DFT results

## Ag2Cu3Al2 (R3m), neutral Cu vacancy (next to 3 Al and 9 Cu), 28-atom cell
r2SCAN+D3(BJ)-ATM results
density of states within about 0.4 eV of the Fermi level: 0.290 states/eV per atom

## Zr4MnRu3 (P4/mmm, tetragonal)
r2SCAN results
mean Bader basin volume (Zr): 14.0 Å³
mean Bader basin volume (Mn): 19.3 Å³
mean Bader basin volume (Ru): 21.8 Å³